Computed values

ThRu$_{2}$B$_{2}$ (Fddd) | r2SCAN, from the Fermi surface | mean intraband plasma frequency 3.44 eV